Computed values

| compound | symmetry | functional | remark | result |
|---|---|---|---|---|
| AgInS2 (AIS) | R-3m | GGA-PBE | - | cell volume V (hexagonal axes) 244.1 Å³; number of atoms in the cell 12; volume per atom 20.34 Å³ |
| MgCu5 | Cmmm | EAM (force field) | doubtful: it relaxed to a cell whose proportions differ from the given one's by over 8% | cell volume V 167.7 Å³; number of atoms in the cell 12; volume per atom 13.97 Å³ |